First-principles data

AgBiO2 (space group C2/m) by r²SCAN -> mean Bader effective charge Q$_B$ of Ag 0.51 e, mean Bader effective charge Q$_B$ of Bi 1.89 e, mean Bader effective charge Q$_B$ of O -1.20 e
C$_{12}$H$_{15}$ClN$_4$O$_7$ (space group P$\bar{1}$, triclinic) by r2SCAN+rVV10 -> hole effective mass along the a axis 9.6 m₀